DFT results

Formula & Space group & Theory & Unit cell volume (Z = 8) [Å³] \\
\hline
TaW & Fd3̄m & DFT (r2SCAN) & 268.2 \\